Simulation summary

With r2SCAN, we obtain for orthorhombic FeB4 (Immm) a net moment of 0.0 μB per atom.
Calculations on orthorhombic RbMgCrF6 (Imma) with r²SCAN+U yield a net moment of 0.3 μB per atom.
With r2SCAN, we obtain for triclinic Eu2Cu(SO4)2(TeO3)2 (P-1) a net moment of 0.6 μB per atom.
Calculations on Ba3V4O13 (C2/c) with r²SCANh yield a net moment of 0.0 μB per atom.
Calculations on the (10-10) face of hexagonal Y2Fe3Al (P63/mmc) (13.4-Å-thick slab) with vdW-DF2 yield a net moment of 0.8 μB per atom.
With r2SCAN, we obtain for monoclinic CsVAs2O7 (C2) (+3% biaxial strain parallel to (010)) a net moment of 0.2 μB per atom.
Calculations on tetragonal Cu9Nb10F60 (I4/m) with r²SCAN+U (remark: the magnetic order is undecided) yield a net moment of 0.0 μB per atom.
With r2SCAN, we obtain for Sc2Ru3Co (R-3m) a net moment of 0.2 μB per atom.
With r²SCAN+U, we obtain for tetragonal Ni(VO)2(PO4)2·4H2O (I4/m) a net moment of 0.1 μB per atom.
Calculations on Ni3Pd4Cu (R-3m) with r2SCAN yield a net moment of 0.4 μB per atom.
Calculations on tetragonal WFeRu2 (P4/mmm) with r2SCAN yield a net moment of 0.0 μB per atom.
With r²SCAN+rVV10, we obtain for rhombohedral Cs4CeTh3S8 (R-3m) a net moment of 0.1 μB per atom.
With r2SCAN, we obtain for monoclinic Y2Mn2Si2C (C2/m) a net moment of 0.0 μB per atom.
Calculations on orthorhombic CdTi2O5 (Cmcm) with r2SCAN yield a net moment of 0.0 μB per atom.
With r²SCAN+rVV10, we obtain for hexagonal Y6AuTe2 (P-62m) a net moment of 0.1 μB per atom.
Calculations on Sc7NbB24O48 (P1) with r2SCAN (remark: the magnetic order is undecided) yield a net moment of 0.0 μB per atom.
With r2SCAN, we obtain for trigonal ScZrHg2B3 (P-3m1) a net moment of 0.0 μB per atom.
With B3LYP, we obtain for pseudo-hollandite TlCr5Se8 a net moment of 1.1 μB per atom.
With r2SCAN, we obtain for cubic Fe6CoGe (Fm-3m) a net moment of 2.2 μB per atom.
With r²SCANh, we obtain for monoclinic Bi24Ga7BO48 (Cm) a net moment of 0.0 μB per atom.
Calculations on the (11-20) surface of RbCrSe2 (R3m) (3.8 Å film) with HSE06 yield a net moment of 0.8 μB per atom.
With r2SCAN, we obtain for tetragonal HfTiZnIn (P4mm) a net moment of 0.3 μB per atom.
With HSE06, we obtain for tetragonal LaAc2BiThO4Te (P4/nmm) a net moment of 0.0 μB per atom.
With PBEsol, we obtain for Sr2LaBiAlO4 (P4/nmm) a net moment of 0.0 μB per atom.